Calculated properties

| formula | symmetry | theory | atomic volume [Å3/atom] |
|---|---|---|---|
| NaLiO | F-43m | PBE | 11.8 |